Simulation summary

| Compound | Space group | Method | Result |
|---|---|---|---|
| HfSiO | Cmcm | r²SCAN | unit cell volume 169.8 Å³; number of atoms in the cell 12 |
| CsKTe | Pnma | r²SCAN | unit cell volume (Z = 4) 556.2 Å³ |
| Cs3TeO4F | P-43m | PBEsol | unit cell volume (9 atoms) 230.6 Å³; volume per atom 25.62 Å³ |
| K3Ba2N | P-3m1 | r²SCAN | unit cell volume (Z = 1) 301.3 Å³; volume per atom 50.22 Å³ |
| NaSi2N3 | Cmc2_1 | r²SCAN | unit cell volume 253.0 Å³; number of atoms in the cell 24 |
| RbKTe5 | Cm | MACE-MPA-0 (machine-learned potential) | unit cell volume 564.2 Å³; number of atoms in the cell 14 |
| BaMgPt2Sn | I-4m2 | r²SCAN | unit cell volume (Z = 2) 233.9 Å³ |
| Cs2AgCrTe4 | Fddd | r2SCAN+rVV10 | unit cell volume (64 atoms) 2395 Å³; volume per atom 37.42 Å³ |